Computed values

At the r2SCAN level, Ho3ZnN (Pnma) shows a cell volume (Z = 4) of 411.8 Å³.